First-principles data

compound  space group  method  result
Y4InTe2  Cmcm, orthorhombic  r²SCAN+rVV10  energy above hull (E_hull) 109 meV/atom; cohesion energy 4.60 eV atom⁻¹; Fermi-level density of states 0.61 per eV per atom; bare linear specific-heat coefficient γb 10.08 mJ/(mol K²); mass per unit volume 5.67 g/cm³; spin-orbit-corrected formation energy per atom -1.019 eV atom⁻¹
Ti12CuGa3  P4/mmm, tetragonal  r²SCAN  energy above hull (E_hull) 30 meV/atom; cohesion energy 4.54 eV atom⁻¹; Fermi-level density of states 0.84 per eV per atom; bare linear specific-heat coefficient γb 31.8 mJ/(mol K²); mass per unit volume 5.48 g/cm³
BaGe2Te4  I4/m, tetragonal  r²SCAN+rVV10  energy above hull (E_hull) 123 meV/atom; cohesion energy 3.47 eV atom⁻¹; Fermi-level density of states 0.26 per eV per atom; bare linear specific-heat coefficient γb 4.20 mJ/(mol K²); mass per unit volume 5.45 g/cm³; spin-orbit-corrected formation energy per atom -0.552 eV atom⁻¹
Cu4AuZn  P21/m  r²SCAN  energy above hull (E_hull) 9 meV/atom; cohesion energy 3.49 eV atom⁻¹; Fermi-level density of states 0.27 per eV per atom; bare linear specific-heat coefficient γb 3.84 mJ/(mol K²); mass per unit volume 11.15 g/cm³; spin-orbit-corrected formation energy per atom -0.081 eV atom⁻¹
LaNiSn3  Pmn21, orthorhombic  r²SCAN  energy above hull (E_hull) 40 meV/atom; cohesion energy 4.22 eV atom⁻¹; Fermi-level density of states 0.29 per eV per atom; bare linear specific-heat coefficient γb 3.45 mJ/(mol K²); mass per unit volume 7.58 g/cm³; spin-orbit-corrected formation energy per atom -0.546 eV atom⁻¹
Ag3Po2Cl2  C2/m, monoclinic  r²SCAN+rVV10  energy above hull (E_hull) 69 meV/atom; cohesion energy 2.75 eV atom⁻¹; Fermi-level density of states 0.44 per eV per atom; bare linear specific-heat coefficient γb 7.21 mJ/(mol K²); mass per unit volume 7.59 g/cm³; spin-orbit-corrected formation energy per atom -0.318 eV atom⁻¹
Rh2GaSi  P4/mmm, tetragonal  r²SCAN  energy above hull (E_hull) 84 meV/atom; cohesion energy 5.30 eV atom⁻¹; Fermi-level density of states 0.31 per eV per atom; bare linear specific-heat coefficient γb 2.92 mJ/(mol K²); mass per unit volume 9.49 g/cm³
Sr3Ir2In3  C2/m, monoclinic  r²SCAN  energy above hull (E_hull) 53 meV/atom; cohesion energy 3.82 eV atom⁻¹; Fermi-level density of states 0.42 per eV per atom; bare linear specific-heat coefficient γb 7.92 mJ/(mol K²); mass per unit volume 7.26 g/cm³; spin-orbit-corrected formation energy per atom -0.459 eV atom⁻¹
Ni8PtB2  C2/m, monoclinic  r²SCAN  energy above hull (E_hull) 98 meV/atom; cohesion energy 5.13 eV atom⁻¹; Fermi-level density of states 0.79 per eV per atom; bare linear specific-heat coefficient γb 20.6 mJ/(mol K²); mass per unit volume 10.11 g/cm³; spin-orbit-corrected formation energy per atom -0.108 eV atom⁻¹
ScCo4P2  P42/mnm  r²SCAN  energy above hull (E_hull) 49 meV/atom; cohesion energy 4.95 eV atom⁻¹; Fermi-level density of states 0.43 per eV per atom; bare linear specific-heat coefficient γb 7.14 mJ/(mol K²); mass per unit volume 6.84 g/cm³
Sr8Rh3RuO16  I-4  r²SCAN  energy above hull (E_hull) 0.0 meV/atom; cohesion energy 5.21 eV atom⁻¹; Fermi-level density of states 0.25 per eV per atom; bare linear specific-heat coefficient γb 16.8 mJ/(mol K²); mass per unit volume 5.91 g/cm³
Y3FeAl3Si2  P-62m, hexagonal  r²SCAN  energy above hull (E_hull) 6 meV/atom; cohesion energy 4.78 eV atom⁻¹; Fermi-level density of states 0.17 per eV per atom; bare linear specific-heat coefficient γb 3.69 mJ/(mol K²); mass per unit volume 4.44 g/cm³